First-principles data

| Crystal | Symmetry | Method | net magnetic moment μ [μB/atom] |
|---|---|---|---|
| MoO₅V | P4/n | r2SCAN+rVV10 | 0.0 |